Computed values

Task: estimate the PBEsol+U+V (U and V by linear response) result for GdCrO4 zircon (element: Cr).
Answer: largest moment of an atom by PBEsol+U+V 6.83 μB